DFT results

With SCAN, we obtain for Co2Pd in P-3m1 a magnetic moment of 4.04 μB/formula unit.
Calculations on Sr4Tl2N in I41/amd with r²SCAN yield a magnetic moment of 0.00 μB/formula unit.
Calculations on YHfN2 in R-3m with r2SCAN+rVV10 yield a magnetic moment of 0.00 μB/formula unit.
With r²SCAN, we obtain for V6BiP in F4132 a magnetic moment of 0.00 μB/formula unit.
With r²SCAN, we obtain for Cu9Au2Ge in P4/mmm a magnetic moment of 0.00 μB/formula unit.
Calculations on Co2PtPd2Ni3 in Pmm2 with GGA-PBEsol (remark: another spin order may be lower) yield a magnetic moment of 7.01 μB/formula unit.
Calculations on L10 FePt in P4/mmm with GGA-PBEsol yield a magnetic moment of 3.18 μB/formula unit.
With r²SCAN, we obtain for CuBe4Al in F-43m a magnetic moment of 0.00 μB/formula unit.
Calculations on Ba2LaIn5As6 in P3m1 with r²SCAN yield a magnetic moment of 0.00 μB/formula unit.
With r²SCAN, we obtain for Cs2Au in I4/mmm a magnetic moment of 0.00 μB/formula unit.
Calculations on GdSiO3 in P21/c with r²SCAN yield a magnetic moment of 0.00 μB/formula unit.
With r²SCAN, we obtain for Li2O3(O2) in Cm (remark: the magnetic order is undecided) a magnetic moment of 2.00 μB/formula unit.